First-principles data

Crystal; Symmetry; System; Functional; Remark; Result; expt.
monoclinic gallium selenide; C2/m, no. 12; substitutional nitrogen impurity at the selenium site (NSe), site 4i at 0.34 0 0.32; HSE06; -; "acceptor level (0/−) above Ev 0.62 eV; acceptor level (0/−) below Ec 1.54 eV"; -
NbMoCo2; Cmmm; -; MACE-MPA-0 (machine-learned potential); -; average volume per atom 13.7 Å³/atom; -
CdPbF6; R-3; on the lattice of MgPbF6; DD-r2SCANH; -; calculated minimum direct energy gap 6.867 eV; -
Nd3NbO7; Cmcm; -; r2SCAN; -; "zz component of the Nb electric-field-gradient tensor in its principal axis system 5.62 ×10²¹ V/m²; asymmetry parameter of the electric field gradient at Nb 0.64; Nb quadrupolar coupling constant CQ (absolute value) 43.5 MHz; highest Nb NQR frequency 7.00 MHz"; -
monoclinic Ca2PtAlO6; P21/c, no. 14; -; r2SCAN; -; g(EF) 0.43 per eV per atom; -
2H-SnS2; P-3m1; -; LDA (VWN); -; "calculated largest eigenvalue gap in the neighborhood of the Fermi level 1.235 eV; calculated HOMO-LUMO gap 1.235 eV"; band gap 2.22 eV (single crystal, n-type, grown by chlorine vapor transport)
Bi1.75V0.25Te3; R-3m, no. 166; statistically disordered mixed crystal; r2SCAN+rVV10; -; "mixing enthalpy 9.8 meV atom⁻¹; solid-solution interaction parameter W 0.224 eV per shared site; net spin magnetic moment per atom 0.10 Bohr magnetons per atom; theoretical density 7.44 g cm⁻³; deviation from Vegard's law, (V − V_Vegard)/V_Vegard 0.7 %"; -
WCo4Al3; I4/mmm; -; PBEsol+DMFT; -; "largest local d moment surviving at long times in the paramagnet 0.386 μB; max. d-shell μ_inst 1.405 μB; quasiparticle mass enhancement factor m*/mb 1.688"; -
CsNbS6; Cc; -; r2SCAN+rVV10; -; "convex hull distance ΔE_hull 4 meV atom⁻¹; cohesive energy of the solid 4.10 eV per atom; theoretical density 3.25 g cm⁻³"; -
TiNiSi-type LaPtSn(001) surface; -; terminated by PtSn over La; r2SCAN; -; surface energy σ 1.16 J/m²; -
tetragonal Na3RuH7; P42/mnm, no. 136; -; G0W0 from r2SCAN; -; "onset energy of fast electron-initiated impact ionization (G0W0) 8.8 eV; one-shot GW lifetime of electrons 15 eV above the bottom of the conduction band 0.96 fs; calculated G0W0 band gap used for the impact ionization rates 4.67 eV"; -
InOBr/GeS heterobilayer; -; -; r2SCAN+rVV10; -; "adhesion energy 12.1 meV Å⁻²; interlayer separation 3.34 Å; interfacial dipole shift -0.0718 eV"; -
C15H12N6OPbS2; P-1; -; r2SCAN+rVV10; -; "zz component of the Pb electric-field-gradient tensor in its principal axis system -12.4 ×10²¹ V/m²; asymmetry parameter of the electric field gradient at Pb 0.61; zz component of the O electric-field-gradient tensor in its principal axis system -13.7 ×10²¹ V/m²; asymmetry parameter of the electric field gradient at O 0.48; O quadrupolar coupling constant CQ (absolute value) 8.47 MHz; highest O NQR frequency 2.44 MHz"; -
tetragonal Hf2TaCo; P4/mmm, no. 123; -; r2SCAN; -; "minimum Hf–Co interatomic distance 2.74 Å; minimum Hf–Ta interatomic distance 3.02 Å"; -
tetragonal MgNiRh2C; P4/mmm, no. 123; -; r2SCAN; -; (ρλ)_max (worst transport axis) 56.2 ×10⁻¹⁶ Ω m²; -
rhombohedral NaLiSn2I6; R3, no. 146; -; r2SCAN+rVV10; -; "occupation n_5s per Sn atom 2.0; mean energy of the filled tin 5s states measured from the valence band edge -5.90 eV; occupation n_5p per Sn atom 1.7; occupation n_5p per I atom 5.4; mean energy of the filled iodine 5p states measured from the valence band edge -2.44 eV"; -
tetragonal YTa2Fe3; P4/mmm, no. 123; -; r2SCAN; -; "N_4d(EF) of Y in states/(eV·Y atom) 0.39; N_5d(EF) of Ta in states/(eV·Ta atom) 0.23; N_3d(EF) of Fe in states/(eV·Fe atom) 0.38"; -
trigonal MnFeGa; P3m1, no. 156; -; r2SCAN; -; average volume per atom 13.2 Å³/atom; -
trigonal BaSrZn2O2Se2; P3m1, no. 156; -; r2SCAN; -; "elastic stiffness constant C11 103 GPa; elastic stiffness constant C12 49.1 GPa; elastic stiffness constant C13 36.8 GPa; elastic stiffness constant C33 83.9 GPa; elastic stiffness constant C44 28.5 GPa; elastic stiffness constant C14 -2.8 GPa"; -
CaFe2O4-type strontium scandate; -; -; r2SCAN; -; bulk elastic modulus 155 GPa; -
rhombohedral Sc8ZrN6; R-3, no. 148; -; r2SCAN; -; "hyperbolic bandwidth 0.13 eV; mean imaginary dielectric constant ε₂ due to interband transitions at wavelengths of 800 to 2500 nm 20"; -
K3Cd2SbO6; C2/m; O vacancy, site 4i at 0.27 0 0.69; r2SCAN with HSE06 band edges; further charges may be stable; luminescence band width at room temperature for capture of a hole by the defect with charge +1 0.61 eV; -
monoclinic La2TcO6; P21/c, no. 14; -; r2SCAN; -; "effective electron mass in the b direction 1.6 m₀; me* at 8° from [10−1] 2.3 m₀; me* at 23° from [101] 3.1 m₀"; -
BaThV2O8; I-4m2; -; r2SCAN; -; formation energy from the elements -3.18 eV per atom; -
tetragonal Ga2AsSe4; P4/nnc, no. 126; -; r2SCAN+rVV10; -; bulk elastic modulus 30 GPa; -
rhombohedral Na4CoIr3S8; R-3m, no. 166; -; r2SCAN; -; electron band mass 0.76 m₀; -
HfMn4Zn; F-43m; -; r2SCAN; -; "N(EF) including spin-orbit coupling 0.55 per eV per atom; cohesive energy Ec including the spin-orbit interaction 3.41 eV per atom"; -
trigonal SrCaPt2Zn2; P-3m1, no. 164; -; r2SCAN; -; "G 26.5 GPa; elastic modulus 70.3 GPa; ν 0.33; theoretical density 8.16 g cm⁻³; modulus of hydrostatic compression 60.1 GPa; universal anisotropy index A^U 0.62"; -
C12H9Br3N2Zn; P-1; -; r2SCAN+rVV10; -; "occupation n_2p per N atom 3.6; mean energy of the filled nitrogen 2p states measured from the valence band edge -4.92 eV; occupation n_1s per H atom 0.7; mean energy of the filled hydrogen 1s states measured from the valence band edge -5.94 eV; occupation n_3d per Zn atom 10; mean energy of the filled zinc 3d states measured from the valence band edge -5.31 eV"; -
melilite-type Sr2CdGe2OS6; -; -; PBEsol; doubtful; directionally averaged hole effective mass (harmonic mean) 1.183 m₀; -
tetragonal Zn2GaPN4; I-4, no. 82; substitutional manganese impurity at the gallium site (MnGa); the study of a defect (r2SCAN, along one configuration coordinate); -; "defect luminescence FWHM at room temperature 0.51 eV; Huang–Rhys parameter S of the defect center 7.3"; -
I41md NbAs(001) deposited on P63/mmc CrSb(10-10); -; -; r2SCAN+rVV10; -; shortest film–substrate distance 2.78 Å; -